Ba2AgSb in Fm-3m, Ag vacancy, in the growth that favours it most
functional: r²SCAN+rVV10 with HSE06 band edges
formation energy in the +1 charge state with the Fermi level at the valence band maximum: -0.41 eV
formation energy in the 0 charge state with the Fermi level at the valence band maximum: 0.07 eV

BaMgBiF (barium magnesium bismuth fluoride) in P4/nmm, no. 129, La substituting for Ba, in the growth that favours it most
functional: r²SCAN+rVV10 with HSE06 band edges
remark: further charges may be stable
formation energy in the +1 charge state with the Fermi level at the valence band maximum: -0.61 eV

In2MoO6 (indium molybdenum oxide) in P4_2/mnm, no. 136
functional: r2SCAN
u_rms,∥c(In, 298 K): 0.060 Å
298 K rms displacement ⟨u_⊥c²⟩^(1/2) of indium atoms: 0.078 Å
u_rms,∥c(Mo, 298 K): 0.057 Å
298 K rms displacement ⟨u_⊥c²⟩^(1/2) of molybdenum atoms: 0.067 Å
u_rms,∥c(O, 298 K): 0.076 Å
298 K rms displacement ⟨u_⊥c²⟩^(1/2) of oxygen atoms: 0.086 Å

intermetallic LaAuGa2 in R-3m, no. 166, +3% biaxial strain in the (0001) plane
functional: PBEsol
lowest zone-centre optic mode frequency (negative when imaginary): 72.32 1/cm

hexagonal Nb2GaC(0001)/cubic TaC(100), fit 2
functional: r²SCAN+rVV10
ideal work of separation: 3.89 J/m²
shortest interfacial contact distance: 2.22 Å
ΔΦ (film relative to the substrate): 1.10 eV

intermetallic ScZrW4 in F-43m, no. 216, -2.25% biaxial strain in the (111) plane, other dimensions held
functional: PET-OMAD-S (machine-learned potential)
lowest zone-centre optic mode frequency (negative when imaginary): 138.1 1/cm

GaInNAs in Pmn2_1, no. 31, -2% biaxial strain in the (001) plane
functional: r2SCAN
lowest zone-centre optic mode frequency (negative when imaginary): 72.35 1/cm

La3SnS6 in Cm
functional: r²SCAN+rVV10
modulus of rigidity (G): 20 GPa
tensile modulus: 54 GPa

intermetallic Ir4Cu5Pd in P2/m, no. 10
functional: PET-MAD-S 1.6 (machine-learned potential)
formation energy per atom: 0.02 eV atom⁻¹

CsNaMg2P2 (cesium sodium magnesium phosphide) in P4mm, no. 99
functional: r²SCAN+rVV10
electron effective mass in the ab plane: 0.24 m0
electron effective mass along [001]: 0.31 m0

ordered ZnSe0.5Te0.5 in R3m, no. 160, neutral Te vacancy (site 1 of 4), 48-atom cell, from the pure elements
functional: r2SCAN
formation energy E_f: 3.40 eV

Ag6SeSF2 in P1, no. 1
functional: HSE06
computed Eg (direct): 1.89 eV
computed band gap including spin-orbit coupling: 1.27 eV

Tl3In2Br6 (thallium indium bromide) in C2/m, no. 12
functional: r²SCAN+rVV10
computed energy gap: 0.00 eV

BaIrP (barium iridium phosphide) in P2_13, no. 198
functional: HSE06 + spin-orbit coupling
intrinsic S at room temperature: 6 uV/K
intrinsic S at 600 K: 9 uV/K
intrinsic S at 900 K: 11 uV/K

Ti4CoRh3 in P4/mmm
functional: r2SCAN
wavelength of the dip in reflectivity: 550 nm
dip reflectance: 45 %

LiRh3Si2 in P-3m1
functional: r2SCAN
mean atoms-in-molecules (AIM) basin volume for Li: 2.7 Å^3
mean atoms-in-molecules (AIM) basin volume for Rh: 16.6 Å^3
mean atoms-in-molecules (AIM) basin volume for Si: 10.3 Å^3